First-principles data

When C6H16O4SSn (P-1, #2) is calculated with HSE06, the calculated band gap is 6.17 eV.
When InO8P2Sc (I-4m2, #119) is calculated with r2SCAN, the mean Bader basin volume (Sc) is 8.2 Å³, the mean Bader basin volume (In) is 10.4 Å³, the mean Bader basin volume (P) is 2.7 Å³ and the mean Bader basin volume (O) is 13.1 Å³.
We ran r2SCAN on GaTi2Zn (P4/mmm, #123) (remark: metallic, and in good metals electrons carry most of the heat) and found that its electronic thermal conductivity by Wiedemann Franz at 300 K is 31 W/(m K), its bulk over shear modulus is 1.68, its longitudinal sound speed is 5.85 km/s, its transverse sound speed is 3.37 km/s, its mean sound speed is 3.74 km/s, its Debye temperature is 446 K and its minimum lattice thermal conductivity is 1.1 W/(m K).
When Ba2ZrS4(001) deposited on PbSe(100) is calculated with r2SCAN+rVV10 with HSE06 band edges, the valence offset (film less substrate) is -0.97 eV.
When NTi3Zr3 (Fd-3m, #227) is calculated with G0W0@r2SCAN, the lifetime of electrons at 2 eV by G0W0 is 4.3 fs, the inelastic mean free path of electrons at 2 eV by G0W0 is 0.7 nm, the inelastic mean free path of electrons at 5 eV by G0W0 is 0.2 nm, the lifetime of holes at 2 eV by G0W0 is 1.9 fs and the inelastic mean free path of holes at 2 eV by G0W0 is 0.3 nm.
We ran r2SCAN+rVV10 with HSE06 band edges on CaTiO3(100) deposited on CuAlS2(110) and found that its valence offset (film less substrate) is -2.79 eV and its conduction offset (film less substrate) is -2.00 eV.
We ran r2SCAN on CN4Zr5 (R-3m, #166) and found that its unscreened plasma energy of free electrons is 7.13 eV, its least unscreened plasma energy over polarisations is 6.56 eV, its lowest plasmon is 15.18 eV, its plasmonic quality −ε1/ε2 at 633 nm is 5.8, its sunlight absorbed by an opaque piece is 22 % and its daylight through a 10 nm film is 75 %.
When the (111) surface of CaCu3O4 (Pm-3n) (ending in Ca over Cu3O4, from the bulk band edges) is calculated with r2SCAN, the surface electron affinity is 3.26 eV.
We ran r2SCAN on Gd2S3-type scandium oxide and found that its rms displacement along one axis at 298 K (Sc) is 0.069 Å and its rms displacement along one axis at 298 K (O) is 0.075 Å.
When H7Mg2Rb3 (I4/mmm, #139) is calculated with r2SCAN shifted to the HSE06 gap, the refractive index at long wavelengths is 1.76, the electronic permittivity is 3.10, the refractive index at 589 nm is 1.81, the birefringence at long wavelengths is 0.004, the birefringence at 589 nm is 0.004 and the Abbe number is 23.
When AlNb2Ru3 (Cmmm, #65) is calculated with r2SCAN, the electrons per atom (filled shells, Nb 4d) is 4.0, the band centre from the Fermi level (filled shells, Nb 4d) is -3.70 eV, the electrons per atom (filled shells, Ru 4d) is 7.3, the band centre from the Fermi level (filled shells, Ru 4d) is -3.43 eV, the electrons per atom (filled shells, Al 3p) is 2.2 and the band centre from the Fermi level (filled shells, Al 3p) is -4.08 eV.
We ran r2SCAN on the (0001) surface of Ca2ZnGe3 (P63/mmc) and found that its surface energy is 1.10 J/m².